| crystal | symmetry | case | method | remark | result |
|---|---|---|---|---|---|
| cristobalite-type boron arsenate | - | antisite boron on the arsenic sublattice | r2SCAN with HSE06 band edges | further charges may be stable | unpaired electron count at charge 0 2; unpaired electron count at charge -1 1; unpaired electron count at charge -2 0.00 |
| beta-SrCN2 | R-3m | Na on Sr's site | r2SCAN with HSE06 band edges | further charges may be stable | unpaired electron count at charge 0 1; unpaired electron count at charge -1 0.00 |
| lead bromide iodide (PbIBr) | Pnma | lead self-interstitial | r2SCAN+rVV10 with HSE06 band edges | further charges may be stable | unpaired electron count at charge +4 0.00; unpaired electron count at charge +3 1; unpaired electron count at charge +2 0.00; unpaired electron count at charge 0 0.00 |
| Sr2BiV3O11 | P-1 | Mn on V's site, site 2i at 0.14 0.11 0.84 | r2SCAN with HSE06 band edges | - | unpaired electron count at charge +2 0.00; unpaired electron count at charge +1 1; unpaired electron count at charge 0 2; unpaired electron count at charge -1 3; unpaired electron count at charge -2 4 |
| CdSc₂Se₄ | Fd3̄m | cobalt-on-scandium substitution | r2SCAN+rVV10 with HSE06 band edges | - | unpaired electron count at charge 0 0.00; unpaired electron count at charge -1 3 |
| As₂MgO₈Zn₂ | P2₁/c | arsenic monovacancy | r2SCAN with HSE06 band edges | - | unpaired electron count at charge +3 0.00; unpaired electron count at charge +2 1; unpaired electron count at charge +1 0.00; unpaired electron count at charge 0 1; unpaired electron count at charge -1 0.00; unpaired electron count at charge -2 1 |
| Al₂Cu₂S₃Te | C2 | nitrogen-on-tellurium substitution | r2SCAN with HSE06 band edges | further charges may be stable | unpaired electron count at charge 0 1; unpaired electron count at charge -1 0.00 |
| cubic antiperovskite Ca₃GeO | Pm3̄m | antisite oxygen on the germanium sublattice | r2SCAN with HSE06 band edges | further charges may be stable | unpaired electron count at charge +1 1; unpaired electron count at charge 0 0.00 |